{"formula": "Al1 Ga2 Ni4 Y1", "sg": "R-3m, rhombohedral", "xc": "GGA-PBEsol", "unit cell volume (hexagonal axes, Z = 3) [Å³]": 335.5}
{"formula": "HfZrAg8", "sg": "C2/m", "xc": "PET-MAD-S 1.6 (machine-learned potential)", "cell volume [Å³]": 362.4, "number of formula units Z": 2, "volume per atom [Å³]": 18.12}
{"formula": "Cd1 Cu2 Se4 Si1", "sg": "I-42m, tetragonal", "xc": "HISS", "unit cell volume (Z = 2) [Å³]": 359.2}
{"formula": "O1 Sb4 Se4 Te1", "sg": "Cm, monoclinic", "xc": "PBE+D3(BJ)", "unit cell volume (Z = 2) [Å³]": 527.7, "volume per atom [Å³]": 26.39}